compound  space group  functional  result
Ga3Ni5Sn2  Cmcm  r2SCAN meta-GGA  unit cell volume (Z = 4) 564.0 Å³
Bi2O7Sr2  C2/m  SevenNet-0 (machine-learned potential)  unit cell volume 446.6 Å³; number of atoms in the cell 22; volume per atom 20.30 Å³
LiPdHg2Bi2  F222  DFT (PBE)  unit cell volume (Z = 4) 555.6 Å³
CuGa4Sr  Cmcm  r2SCAN meta-GGA  unit cell volume 456.7 Å³; number of formula units Z 4; volume per atom 19.03 Å³
Be2SnPbPAs3  P1  DFT (PBEsol)  unit cell volume 174.5 Å³; number of atoms in the cell 8
GdN4NbSi  C2/c  r2SCAN+rVV10  unit cell volume 761.6 Å³; number of formula units Z 8; volume per atom 13.60 Å³
Pb3Y  Pm-3m  vdW-DF-cx  unit cell volume (Z = 1) 113.4 Å³
CrPd2Pt8W  Fmmm  MACE-MPA-0 (machine-learned potential)  unit cell volume (48 atoms) 734.5 Å³
Pt2Co5Ni3  P3m1  DFT (PBEsol)  unit cell volume 116.3 Å³; number of formula units Z 1
La2MgO6Sn  R-3  DFT-LDA  unit cell volume (hexagonal axes, Z = 3) 371.3 Å³
CaNi2O4  Cmcm  PET-OMat-S (machine-learned potential)  unit cell volume 290.7 Å³; number of atoms in the cell 28
ordered ZnP0.5Sb1.5  Cmc21  DFT (PBEsol)  unit cell volume (24 atoms) 642.3 Å³